According to r²SCAN, HfSiAs (space group Pnma) has a total magnetic moment per formula unit of 0.00 μB. At the r²SCAN level, tetragonal LaPdGeO (space group #129) shows a net magnetisation of 0.00 μB per formula unit. According to r2SCAN+rVV10, orthorhombic LiBi3O4Cl2 (space group #38) has a magnetic moment of 0.00 μB/formula unit. According to mBEEF, orthorhombic FeCoB2 (space group #26) (remark: other calculations of this phase find no net moment) has a net magnetisation of 1.06 μB per formula unit. At the r²SCAN level, ZrTc2 (space group I4/mmm) shows a magnetic moment per formula unit of 0.00 μB. At the r²SCAN level, tetragonal Fe2B shows a magnetic moment of 4.64 μB/formula unit. According to r2SCAN+U, rhombohedral MgNiF6 (space group #148) has a total magnetic moment of 0.00 μB/formula unit. At the HSE06 level, Ba2B3S6Br (space group P-6) shows a total spin moment of 0.00 μB/formula unit.